{"formula": "Ba3SeO6", "sg": "R-3", "xc": "SevenNet-l3i5 (machine-learned potential)", "cell volume V (hexagonal axes, Z = 3) [Å³]": 497.3}
{"formula": "Mn2Pd3Ni3", "sg": "P4mm", "xc": "DFT-PBEsol", "conventional cell volume (Z = 1) [Å³]": 100.7}
{"formula": "Zn3SeTe2", "sg": "Cc", "xc": "DFT-PBEsol", "conventional cell volume [Å³]": 622.6, "number of atoms in the cell": 24, "volume per atom [Å³]": 25.94}
{"formula": "Cu2AgSn2", "sg": "P-3m1", "xc": "PET-OMAD-S (machine-learned potential)", "unit cell volume [Å³]": 91.33, "number of atoms in the cell": 5}
{"formula": "Co3Si", "sg": "P63/mmc", "xc": "DFT-r2SCAN", "unit-cell volume [Å³]": 81.02, "number of formula units Z": 2}
{"formula": "Rb2PdPoO6", "sg": "P-3m1", "xc": "DFT-r2SCAN", "cell volume [Å³]": 183.3, "number of atoms in the cell": 10}
{"formula": "CrB-type ZrPd", "xc": "rVV10", "volume of the conventional unit cell [Å³]": 157.0, "number of formula units Z": 4}
{"formula": "Ta4HgTe2", "sg": "I4/mmm", "xc": "DFT-r2SCAN", "cell volume V [Å³]": 352.7, "number of atoms in the cell": 14}